Simulation summary

At the GFN1-xTB (tight binding) level, monoclinic Al2Ga3As4Sb (space group C2, #5) shows a conventional cell volume of 478.7 Å³, a number of formula units Z of 2 and a volume per atom of 23.94 Å³.
At the r2SCAN+rVV10 level, hexagonal MoTe (space group P63/m, #176) shows a conventional cell volume (12 atoms) of 326.2 Å³.
According to PBEsol, CaPbAg2Bi2 (space group Cm) has a conventional cell volume (12 atoms) of 313.3 Å³ and a volume per atom of 26.11 Å³.
At the r²SCAN level, Sc2CrH6 (space group Fm-3m) shows a conventional cell volume of 279.6 Å³ and a number of atoms in the cell of 36.